First-principles data

We ran r2SCAN meta-GGA on orthorhombic Nb5 O10 Rb3 (Amm2) and found that its unit-cell volume (36 atoms) is 533.2 Å³. We ran r2SCAN meta-GGA on tetragonal barium trisulfide (P4̄2₁m) and found that its cell volume V (Z = 2) is 201.7 Å³ and its volume per atom is 25.21 Å³. When Ge8H24N6NiO4 (P-1) is calculated with LDA+U, the volume of the conventional unit cell is 464.7 Å³, the number of atoms in the cell is 43 and the volume per atom is 10.81 Å³. When PtNi8CuSn2 (P3m1) is calculated with r2SCAN meta-GGA, the volume of the conventional unit cell is 149.3 Å³, the number of atoms in the cell is 12 and the volume per atom is 12.45 Å³.